Task: estimate the r²SCAN+D3(BJ) result for a sheet of SnF4 [I4/mmm] (3 layers).
Answer: cleavage energy Ecl 0.48 J/m^2

Task: estimate the PBE+D3(BJ) result for a free-standing 2D crystal of Mo₃SSe₄Te [Cm, #8] (1 layer).
Answer: cleavage energy Ecl 0.55 J/m^2

Q: What does r²SCAN+D3(BJ)+SOC give for a sheet of Hf2S3Se [Cm] (3 layers)?
A: The cleavage energy Ecl is 0.34 J/m^2.

Task: estimate the PET-OMAD-S+D3(BJ) (machine-learned potential) result for a free-standing 2D crystal of InGaSe₂ [R3m, #160] (3 layers).
Answer: cleavage energy Ecl 0.50 J/m^2

Task: estimate the rev-vdW-DF2 result for a sheet of C [R-3m] (2 layers).
Answer: cleavage energy Ecl 0.39 J/m^2

Task: estimate the PBE+D3(BJ) result for a free-standing 2D crystal of SnZnSe₂ [R3m, #160] (1 layer).
Answer: cleavage energy Ecl 0.36 J/m^2

Task: estimate the MACE-MPA-0+D3(BJ) (machine-learned potential) result for a free-standing 2D crystal of WSSe [P3̄m1, #164] (2 layers).
Answer: cleavage energy Ecl 0.47 J/m^2

Task: estimate the PBE+D3(BJ) result for a free-standing 2D crystal of HfTiN₂Cl₂ [Pmm2, #25] (2 layers).
Answer: cleavage energy Ecl 0.29 J/m^2